Computed values

| Crystal | Symmetry | Method | Result |
|---|---|---|---|
| GaAlAs2 | R3m | PET-OMat-S (machine-learned potential) | cell volume V (hexagonal axes) 568.1 Å³; number of formula units Z 6 |
| W4Se5Te3 | P3m1 | PET-MAD-S 1.6+D3(BJ) (machine-learned potential) | cell volume V (12 atoms) 268.9 Å³ |